r²SCANh predicts that monoclinic Sr2MnZnO2Se2 (Cm, no. 8) has a volume of the conventional unit cell of 336.4 Å³ and a number of formula units Z of 2. PET-OMAD-S (machine-learned potential) predicts that trigonal CaAl2Si2 (P-3m1, no. 164) has a volume of the conventional unit cell (5 atoms) of 103.1 Å³ and a volume per atom of 20.61 Å³. MACE-MPA-0 (machine-learned potential) gives trigonal Zn6S2Se3Te (P3m1, no. 156) a volume of the conventional unit cell of 281.6 Å³, a number of atoms in the cell of 12 and a volume per atom of 23.46 Å³. r²SCAN+rVV10 gives triclinic Rb3TaO4 (P-1, no. 2) a volume of the conventional unit cell (32 atoms) of 689.6 Å³. DFT-r2SCAN predicts that CsCaZrF7 (Cmcm) has a volume of the conventional unit cell (Z = 4) of 677.6 Å³. SevenNet-l3i5 (machine-learned potential) predicts that hexagonal TaNbCo6 (P-6m2, no. 187) has a volume of the conventional unit cell of 96.48 Å³ and a number of formula units Z of 1. DFT-PBEsol predicts that monoclinic ZrSn2PtSe8 (C2/m, no. 12) has a volume of the conventional unit cell of 604.5 Å³ and a number of formula units Z of 2. DFT-PBEsol predicts that rhombohedral Na2SiMoO6 (R-3, no. 148) has a volume of the conventional unit cell (hexagonal axes, 30 atoms) of 297.1 Å³ and a volume per atom of 9.904 Å³. MACE-MPA-0+D3(BJ) (machine-learned potential) predicts that tetragonal KLaAu4O8 (I-4, no. 82) has a volume of the conventional unit cell (Z = 2) of 400.6 Å³ and a volume per atom of 14.31 Å³. DFT-PBEsol gives calcite-type vanadium(III) borate a volume of the conventional unit cell (hexagonal axes) of 263.1 Å³ and a number of atoms in the cell of 30. rigid-ion Morse (force field) gives tetragonal zirconium titanate (P-4m2, no. 115) a volume of the conventional unit cell of 67.70 Å³ and a number of atoms in the cell of 6. DFT-r2SCAN gives monoclinic Ca3Pd6Sn2Pb (C2/m, no. 12) a volume of the conventional unit cell of 512.3 Å³, a number of atoms in the cell of 24 and a volume per atom of 21.35 Å³.